DFT results

[DFT-r2SCAN] In2GeO2 (P-42_1m): unit cell volume (Z = 6) = 585.3 Å³
[r2SCAN+D3(BJ)] Na4SSe (P4/mmm): volume of the unit cell (6 atoms) = 143.2 Å³
[PET-OMat-S (machine-learned potential)] Ga3Al2N3Sb2 (R3m): cell volume V (hexagonal axes, Z = 3) = 519.8 Å³
[DFT-r2SCAN] Ta5CN4 (P-6m2): volume of the conventional unit cell (Z = 1) = 109.0 Å³